Computed values

formula & space group & functional & conventional cell volume [Å³] & number of formula units Z \\
\hline
BiCu3O2(SeO3)2Cl & Pmmn & PBE+D3 & 447.0 & 2 \\